DFT results

Calculations on F replacing O in orthorhombic PbUO₄ (Pbcm) (site 8e at 0.3 0.09 0.58) with r2SCAN with HSE06 band edges yield a zero-phonon line for hole capture in charge state 0 of 1.63 eV, a Franck–Condon shift for hole capture at charge 0 of 0.82 eV, a ⟨ħω⟩ (h⁺ capture, initial q = 0) of 76 meV, a lower bound on the Huang–Rhys factor S for hole capture in charge state 0 of 10.7, a classical barrier ΔEb for non-radiative hole capture in the 0 charge state of 0.20 eV and a PL peak position for radiative hole capture by the 0 charge state of 0.81 eV.